Simulation summary

MgIrGa (space group I4mm)
functional: vdW-DF3-opt2
unit cell volume: 91.10 Å³
number of formula units Z: 2

Au3Mo4F32 (space group P-1)
functional: r2SCAN+U
unit cell volume: 736.3 Å³
number of atoms in the cell: 39

CaNiSnN2 (space group C2/m)
functional: r2SCAN
unit cell volume (Z = 4): 265.6 Å³

KHgH3 (space group Pm-3m)
functional: HSE12s
unit cell volume (5 atoms): 68.59 Å³

CuAl8 (space group I4/mmm)
functional: r2SCAN
unit cell volume: 276.5 Å³
number of formula units Z: 2

Li3La2V4O12 (space group P4_2/mmc)
functional: r2SCAN
unit cell volume: 457.0 Å³
number of formula units Z: 2

scandium orthoniobate (space group P-4m2)
functional: MACE-MPA-0 (machine-learned potential)
unit cell volume (Z = 1): 65.29 Å³

Cr2VN3 (space group R-3m)
functional: PBE
unit cell volume (hexagonal axes, 18 atoms): 148.9 Å³
volume per atom: 8.270 Å³